compound; space group; system; observed; theory; remark; result
orthorhombic ClCsI4Rb4; Immm; -; -; PET-OMAD-S (machine-learned potential); -; volume 47 Å³ per atom
hexagonal CPdV2; P63/mmc; -; -; r²SCAN; -; "unscreened plasma energy of free electrons 4.36 eV; least unscreened plasma energy over polarisations 3.47 eV; lowest plasmon 11.55 eV; plasmonic quality −ε1/ε2 at 633 nm 0.27; sunlight absorbed by an opaque piece 37 %; daylight through a 10 nm film 18 %"
monoclinic NOSe2Tb3; C2/m; C-on-O substitution; -; r2SCAN with HSE06 band edges; further charges may be stable; "zero phonon line (hole capture at charge -1) 1.47 eV; relaxation energy (hole capture at charge -1) 0.50 eV; mean phonon energy (hole capture at charge -1) 38 meV; lower bound on the Huang Rhys factor (hole capture at charge -1) 13.4; classical barrier to nonradiative capture (hole capture at charge -1) 0.46 eV; emission peak if radiative (hole capture at charge -1) 0.97 eV"
P43212 silica(101) deposited on Cmce BaSiN2(010); -; -; -; r2SCAN+rVV10; -; shortest distance across 1.67 Å
ilmenite-type CuO3V; R-3; neutral Cu vacancy, under copper-rich conditions; -; r²SCAN; -; "unrelaxed formation energy 0.93 eV; change of net moment 1 μB"
HfZrO4; P21; Na on Zr's site, in the growth that favours it most; -; r2SCAN with HSE06 band edges; -; formation energy with Fermi level in mid gap 0.05 eV
triclinic C14H12N2O4; P-1; -; -; r2SCAN+rVV10; -; "energy above hull 216 meV/atom; cohesive energy 5.16 eV/atom; density 1.57 g/cm³"
Na14Mn2O9; P-3; -; -; r2SCAN+U and HSE06; -; static permittivity 7
Nb15Ru; Pm-3m; -; -; r²SCAN; -; phonon energy below which half of the resistivity at 77 K lies 16 meV
P-6m2 molybdenum phosphide (10-10) deposited on Pn-3m silver oxide (110); -; -; -; r2SCAN+rVV10; -; "shortest distance across 1.56 Å; interface dipole 0.641 eV"
amorphous Co58Nb16Si16B10; -; -; -; r²SCAN; a learned potential made the glass; "harmonic heat capacity (100 K) 0.209 J/(g K); harmonic heat capacity (150 K) 0.296 J/(g K); harmonic heat capacity (200 K) 0.348 J/(g K); harmonic heat capacity (250 K) 0.379 J/(g K); harmonic heat capacity (300 K) 0.399 J/(g K); harmonic heat capacity (400 K) 0.422 J/(g K)"
Rb2MoWCl12; R-3m; +4.5% biaxial strain in the (0001) plane; -; r²SCAN; -; volume 30 Å³ per atom
rhombohedral ordered Mg0.5Cd0.5O; R-3m; free carriers (electrons); -; HSE06 + SOC; -; "Seebeck coefficient at 300 K (doping 1e+18 per cm³) -323 μV/K; Seebeck coefficient at 300 K (doping 1e+19 per cm³) -143 μV/K; Seebeck coefficient at 300 K (doping 1e+20 per cm³) -38 μV/K"
xenotime erbium(III) phosphate; -; Zr-on-Er substitution; -; r2SCAN with HSE06 band edges; -; "zero phonon line (hole capture at charge 0) 5.26 eV; relaxation energy (hole capture at charge 0) 0.90 eV; mean phonon energy (hole capture at charge 0) 96 meV; lower bound on the Huang Rhys factor (hole capture at charge 0) 9.3; classical barrier to nonradiative capture (hole capture at charge 0) 5.29 eV; emission peak if radiative (hole capture at charge 0) 4.36 eV"
YIr5Si2; Immm; -; -; r²SCAN; -; volume 16 Å³ per atom
orthorhombic In2LaPdSi; Imm2; -; -; WC; doubtful: it includes the strain energy of another functional's geometry; energy of formation -0.6 eV per atom
bobierrite (Mg3(PO4)2·8H2O); -; -; -; r2SCAN+rVV10; -; elastic constant (C46) -1.4 GPa
calcium monosilicide on top of silicon(100), with O segregation; -; -; -; r²SCAN; -; interface energy -0.30 J/m²
tetragonal cerium(III) oxychloride (CeOCl); P4/nmm; -; -; r2SCAN+U; -; "mean Bader basin volume (Ce) 18.3 Å³; mean Bader basin volume (O) 12.6 Å³; mean Bader basin volume (Cl) 26.4 Å³"
orthorhombic Fe2Pd3Pt2; Cmmm; -; -; r²SCAN; -; "states at the Fermi level per eV per atom of its element (Fe 3d) 0.82; states at the Fermi level per eV per atom of its element (Pd 4d) 0.42; states at the Fermi level per eV per atom of its element (Pt 5d) 0.35"
CaY3Pt4; I4/mmm; -; -; r²SCAN; -; "absorption of a small sphere in water (400 to 700 nm) 29 μm²/μm³; absorption of a small sphere in water (700 to 1350 nm) 7.6 μm²/μm³"
monoclinic C9H19BN4O5; Cc; -; -; r2SCAN+rVV10; -; "field gradient Vzz (B) -0.37 ×10²¹ V/m²; field gradient's asymmetry (B) 0.38; quadrupole coupling size (B) 0.368 MHz; highest NQR line (B) 0.188 MHz"
Cs3AlBi2; P21/c; (001) surface; -; r2SCAN+rVV10; -; surface energy 0.2 J/m²
orthorhombic IrRhSi2Y2; Pmc21; -; -; r²SCAN; -; "shear modulus 73.6 GPa; Young's modulus 188 GPa; Poisson ratio 0.28; density 8.16 g/cm³; hydrostatic bulk modulus 140 GPa; universal anisotropy index 0.68"
monoclinic Ba3P14; P21/c; 300 K; -; r²SCAN; -; "cubic forces at classical thermal displacements percent of harmonic 17; four phonon percent of heat carrying phonons scattering 10; tunnelling percent of conductivity 18"
cubic Al3Mn2Si; Fd-3m; -; -; r²SCAN; -; "electrons per atom (filled shells, Mn 3d) 6.0; band centre from the Fermi level (filled shells, Mn 3d) -2.39 eV; electrons per atom (filled shells, Al 3p) 2.2; band centre from the Fermi level (filled shells, Al 3p) -4.39 eV; electrons per atom (filled shells, Si 3p) 2.9; band centre from the Fermi level (filled shells, Si 3p) -4.83 eV"
Er2SiO4Se; Pbcm; -; density = 7.562 g/cm³ (X-ray density); r²SCAN; 4f levels left out; "energy above hull 2 meV/atom; density 7.70 g/cm³"
wurtzite-stannite copper zinc tin sulphide; -; -; -; r²SCAN; -; mean electron mass 0.15 electron masses
tetragonal Hg2MgSe5Zn2; I-4m2; -; -; HSE06; -; lowest optical phonon at the zone centre (negative if imaginary) 21.46 cm⁻¹
(010) monoclinic Au5F21Y2 surface; P2/c; terminated by 2 F over 2 F, Au, 2 F, Au2F4 and 2 F, from the bulk band edges; -; HSE06; -; surface ionization energy 11.7 eV
tetragonal CaF8SrZn2; I-4; -; -; r²SCAN; -; static permittivity 12
La–Si–O glass (18.2 at.% La, 18.2 at.% Si and 63.6 at.% O); -; N in an interstitial position, site-averaged; -; HSE06; "this method missed its lab check; a learned potential made the glass"; "vertical level above valence band (charge -3 to -2) 1.36 eV; vertical level below conduction band (charge -3 to -2) 4.49 eV"